DFT results

When the strontium magnesium oxide SrMgO2 (No. 63) is calculated with PBEsol, the cell volume is 220.6 Å³ and the number of atoms in the cell is 16.
When GeSi5 (No. 156) is calculated with PET-OMat-S (machine-learned potential), the cell volume is 125.3 Å³, the number of atoms in the cell is 6 and the volume per atom is 20.89 Å³.
When TiCuSb (I4/mmm) is calculated with PET-MAD-S 1.6 (machine-learned potential), the cell volume is 205.1 Å³ and the number of atoms in the cell is 12.
When the sodium titanium nitride Na2TiN2 (No. 129) is calculated with HSE06, the cell volume is 121.5 Å³, the number of atoms in the cell is 10 and the volume per atom is 12.15 Å³.
When Cu2MgSiSeS3 (No. 8) is calculated with HSE06, the cell volume (Z = 2) is 314.9 Å³.
We ran PET-OMat-S (machine-learned potential) on InAl3PSb3 (No. 160) and found that its cell volume (hexagonal axes) is 696.1 Å³, its number of formula units Z is 3 and its volume per atom is 29.01 Å³.
We ran rev-vdW-DF2 on SnZnSSe (No. 160) and found that its cell volume (hexagonal axes, Z = 3) is 313.2 Å³.
We ran LDA on anti-NiAs-type niobium nitride and found that its cell volume is 41.37 Å³, its number of formula units Z is 2 and its volume per atom is 10.34 Å³.